| compound | space group | case | theory | remark | result | experimental value |
|---|---|---|---|---|---|---|
| hexagonal CsTaS2 | P6_3/mmc | - | r2SCAN+rVV10 | - | atomic volume 22 Å³/atom | - |
| rhombohedral KZn2(BO3)Cl2 | R32 | self-localized electron | r2SCAN | no self-trapped carrier was found | self-trapping energy 0.00 eV | - |
| hexagonal Ta3SiS6 | P6_3/mcm | non-spin-polarized | r2SCAN+rVV10 | - | atomic volume 18 Å³/atom | - |
| tetragonal Sr2MnRh4Sn3 | P-4m2 | - | r2SCAN | - | occupation n_5p per Sn atom 2.9; occupied Sn 5p band center relative to the Fermi level -3.05 eV | - |
| rhombohedral Y3Pd2 | R-3 | - | r2SCAN | - | electric field gradient V_zz at Pd -8.97 ×10²¹ V/m²; quadrupole asymmetry parameter for palladium 0.57; unsigned quadrupole coupling constant (QCC) of Pd 143 MHz; Pd NQR frequency ν_NQR (highest line) 40.6 MHz | - |
| rhombohedral RbK2AsBr6 | R3 | - | r2SCAN+rVV10 | - | valence-band hole effective mass within the ab plane 6.9 m_e; c-axis hole mass m_h,c 5.7 m_e | - |
| β-Ga2O3 | C2/m | C on O's site next to S on O's site | PBE0 | C_O–S_O(+6) may not be converged; C_O–S_O(+4) may not be converged; the host may rearrange around C_O–S_O(+4); the host may rearrange around C_O–S_O(+6) | (6+/4+) defect level above the top of the valence band 1.79 eV | - |
| RbMnF3(110)/As2Se3(010) interface | - | - | r2SCAN+rVV10 with HSE06 band edges | - | valence-band edge of RbMnF3 above that of As2Se3 -0.918 eV; conduction-band edge of RbMnF3 above that of As2Se3 2.60 eV | - |
| tetragonal BaMgBiF | P4/nmm | - | r2SCAN with spin–orbit coupling | The undoped crystal's own electrons and holes change the coefficient by 10 μV/K or more up to 10¹⁸ per cm³ at 900 K, and the second set's often at heavier doping and lower temperature too. Those values hang on the gap, and on giving electrons and holes the same relaxation time. r2SCAN usually makes a gap too narrow. HSE06 gives these bands a gap of 0.90 eV | intrinsic carrier density at 600 K 1.3e+16 cm^-3; intrinsic carrier density at 900 K 3.6e+17 cm^-3 | - |
| Al(311) | - | - | r2SCAN+rVV10 | - | surface energy γ 1.3 J m-2 | Al (fcc, Fm-3m): mean surface energy 1.1 J/m² |
| rhombohedral BaMnIn2I6 | R3 | - | r2SCAN+U+rVV10 | - | magnetization M 0.0 μB per atom | - |
| trigonal VZr3S7Se | P3m1 | - | TM | - | magnetization M 0.1 μB per atom | - |